Formula	Symmetry	Method	Bulk resistivity times mean free path along the axis where the product is largest [×10⁻¹⁶ Ω m²]
monoclinic ordered Hf0.5Ti2.5C2	C2/m, monoclinic	DFT (r2SCAN)	38.3